DFT results

- MoWY₂Si₂C [Cm], uniaxial strain ∥ [001]: -2%: SCAN density of states within about 0.2 eV of the Fermi level 0.244 states/eV per atom
- ZnLaMg [P6̄2m]: PBEsol+SOC density of states within about 0.2 eV of the Fermi level 0.915 states/eV per atom